- KCuCoS₂ in I4̄m2, No. 119: r²SCAN strain at the best match to Ni(001) that keeps its symmetry 10.2 %, smallest cell that fits Ni(001) within 2% 30 Å², strain at the best simple match to Ni(001) that keeps its symmetry 10.2 %, strain at the best simple match to Ni(001) 10.2 %